First-principles data

AgCd2GaO4 [I-42m] / GW (G₀W₀@HSE06) / quasiparticle weight at valence top: 0.76 / quasiparticle weight at conduction bottom: 0.83